| compound | symmetry | method | remark | ΔH_mix relative to Ga3AlNAs3 (Pm) and Ga3AlNSb3 (Pm) [meV atom⁻¹] |
|---|---|---|---|---|
| AlAsGa3NSb2 | Pm, No. 6 | optB88-vdW | doubtful: it includes the strain energy of another functional's geometry | -3.045 |